Simulation summary

| Compound | Space group | Method | Result |
|---|---|---|---|
| Zr3Ti2Ga3 | P63/mcm | r2SCAN | electrons per atom (filled shells, Ga 4p) 2.6; band centre from the Fermi level (filled shells, Ga 4p) -1.85 eV |
| RuCoVMg | No. 216 | r2SCAN | electrons per atom (filled shells, V 3d) 3.9; band centre from the Fermi level (filled shells, V 3d) -2.30 eV; electrons per atom (filled shells, Co 3d) 7.9; band centre from the Fermi level (filled shells, Co 3d) -1.88 eV; electrons per atom (filled shells, Ru 4d) 7.7; band centre from the Fermi level (filled shells, Ru 4d) -2.65 eV |